Simulation summary

At the r2SCAN+rVV10 level, the tetragonal HfSiS(001)/anti-K2NiF4-type Ca4Bi2O(001) interface (remark: this method failed a lab check: work of separation) shows a work of separation of 0.493 J/m².
According to r2SCAN+rVV10, the trigonal TiS2(0001)/cubic ZnGa2O4(111) interface has a work of separation of 0.951 J/m², a shortest distance across of 2.19 Å and an interface dipole of 0.500 eV.